Computed values

| Crystal | Space group | Method | Bulk modulus in HSE06 [GPa] | Shear modulus in HSE06 [GPa] | Young's modulus in HSE06 [GPa] | Mean sound speed [km/s] | Shear modulus of the softest plane and direction [GPa] |
|---|---|---|---|---|---|---|---|
| BaCdPo2 | #62 | HSE06+D3 | 28 | 12 | 31 | 1.37 | 3.4 |